r2SCAN run on yttrium iridium gallium silicide (Y2Ir4GaSi3) (#115) finished: ⟨q_Bader⟩(Y) = 1.83 e, ⟨q_Bader⟩(Ir) = -1.84 e, ⟨q_Bader⟩(Ga) = 0.51 e, ⟨q_Bader⟩(Si) = 1.06 e
r2SCAN run on Co2Na5S4Br (#107) finished: nearest-neighbour bond length d(Co–S) = 2.31 Å, nearest-neighbour bond length d(Na–S) = 2.85 Å, nearest-neighbour bond length d(Na–Br) = 2.90 Å
r2SCAN run on BaLa(BO3)2 (R-3) finished: second-order elastic constant C11 = 122 GPa, second-order elastic constant C12 = 64.5 GPa, second-order elastic constant C13 = 61.3 GPa, second-order elastic constant C33 = 76.6 GPa, second-order elastic constant C44 = 25.0 GPa, second-order elastic constant C14 = 14.8 GPa
HISS run on cesium molybdenum bromide (Cs2MoBr5) (#123) (remark: not the ground state) finished: frequency of the lowest Γ-point optical mode (negative values denote imaginary frequencies) = 19.36 1/cm
r2SCAN+rVV10 run on C15H13N3O2S (#2) finished: volume per atom = 9.8 Å³ per atom
r2SCAN+rVV10 run on C9H14Cl3HgN (#40) finished: slope of Eg versus pressure = -108 meV/GPa, theoretical V(dE_g/dV) = 1.34 eV, theoretical volume deformation potential of the minimum direct band gap = 1.26 eV, bulk modulus = 12.3 GPa
r2SCAN+rVV10 run on BeCu2SiTe4 (#121) finished: E_hull = 33 meV/atom, cohesive energy = 3.54 eV per atom, ρ = 5.65 g/cc, ΔHf (incl. SOC) = -0.157 eV per atom
r2SCAN with HSE06 band edges run on Na5Nd4Si4O16F (I-4), Na vacancy, site 2a at 0 0 0 (remark: further charges may be stable; 4f levels left out) finished: (0/-) defect level above the top of the valence band = 1.30 eV, (0/-) defect level below the bottom of the conduction band = 5.02 eV
PBEsol run on AlGa3InAs2Sb3 (#8), P = 6 GPa (remark: without LO-TO splitting) finished: top zone-centre optical mode = 364 1/cm
r2SCAN+rVV10 run on Fd-3m Mg2GeO4(110) on Pnma Bi2S3(100) finished: separation work = 0.816 J m-2, shortest interatomic distance across the interface = 2.15 Å, dipole potential step across the interface = -0.354 eV
HSE06 run on rubidium gallium telluride (RbGaTe) (#63) finished: theoretical Eg (with SOC) = 0.00 eV
r2SCAN run on Ta3Cr intermetallic (#71) finished: volume per atom = 16.4 Å³ per atom